Calculated properties

compound; space group; system; theory; strain normal to the (0001) plane [%]
Hg3Zn5S5Se3; No. 156; (0001) biaxial strain, ε = +1.2%; r²SCAN; -0.833
BaLaZn2Si2; P-3m1; +1% biaxial strain in the (0001) plane; r²SCAN; -0.619
Sc2CS; No. 160; (0001) biaxial strain, ε = +1%; r²SCAN; -0.357
SbS; No. 164; (0001) biaxial strain, ε = +1%; r²SCAN+D3(BJ); -1.598